Calculated properties

Task: estimate the EAM (force field) result for Ni4PdTi (F-43m).
Answer: Voigt–Reuss–Hill shear modulus 64.94 GPa, Hill-averaged Young's modulus 170.6 GPa, elastic constant C11 224.9 GPa, elastic constant C12 115.9 GPa, elastic constant C44 73.01 GPa and Poisson's ratio (Voigt–Reuss–Hill average) 0.313